DFT-r2SCAN run on Zr3Ru3Ge2B in P-62m finished: conventional cell volume = 138.5 Å³, number of atoms in the cell = 9
DFT-r2SCAN run on hexagonal Laves phase ZrV₂ finished: conventional cell volume = 204.2 Å³, number of atoms in the cell = 12, volume per atom = 17.02 Å³
DFT-r2SCAN run on Sr₂Au₃Pb in #166 finished: conventional cell volume (hexagonal axes) = 449.8 Å³, number of formula units Z = 3
DFT-r2SCAN run on CdAu₂SnS₄ in #112 finished: conventional cell volume = 410.6 Å³, number of atoms in the cell = 16
DFT-PBEsol run on LaMnP2 in R-3m finished: conventional cell volume (hexagonal axes) = 212.3 Å³, number of formula units Z = 3
OFR2 run on SrHg2Sn2 in I4/mmm finished: conventional cell volume (Z = 2) = 277.9 Å³, volume per atom = 27.79 Å³
MACE-MPA-0 (machine-learned potential) run on La₃ZnO in #221 finished: conventional cell volume = 125.0 Å³, number of atoms in the cell = 5
optB88-vdW run on Pt₂PdAl in #127 finished: conventional cell volume = 121.8 Å³, number of atoms in the cell = 8
DFT-r2SCAN run on rock-salt germanium selenide in #225 finished: conventional cell volume (8 atoms) = 177.6 Å³
PET-OMAD-S (machine-learned potential) run on InAl2As3 in P3m1 finished: conventional cell volume (Z = 1) = 147.5 Å³
MACE-MPA-0 (machine-learned potential) run on Ga₂PAs in #8 finished: conventional cell volume = 535.1 Å³, number of atoms in the cell = 24, volume per atom = 22.30 Å³
DFT-PBE run on perovskite europium manganite finished: conventional cell volume (20 atoms) = 227.4 Å³